Simulation summary

Sr2GeO4 in P21/c, H interstitial; DD-RSH-CAM; transition level ε(1+/1-) measured from the VBM: 5.46 eV; transition level ε(1+/1-) measured down from the CBM: 2.03 eV
DyRbS2 in R-3m, S vacancy; DD-RSH-CAM (remark: further charges may be stable; 4f levels left out); transition level ε(2+/1+) measured from the VBM: 2.45 eV; transition level ε(2+/1+) measured down from the CBM: 1.49 eV; transition level ε(1+/0) measured from the VBM: 3.40 eV; transition level ε(1+/0) measured down from the CBM: 0.55 eV
ordered Sc0.25Al0.75N in Cm, Al vacancy, on the 2a site, fractional coordinates 0.24, 0, 0.9; r2SCAN with HSE06 band edges; transition level ε(2-/3-) measured from the VBM: 2.79 eV; transition level ε(2-/3-) measured down from the CBM: 2.24 eV
Ge(TeO3)2 in P21/c, F on O's site, site 4e at 0.27 0.71 0.59; r2SCAN with HSE06 band edges; transition level ε(1+/0) measured from the VBM: 3.18 eV; transition level ε(1+/0) measured down from the CBM: 2.19 eV; transition level ε(0/1-) measured from the VBM: 4.08 eV; transition level ε(0/1-) measured down from the CBM: 1.29 eV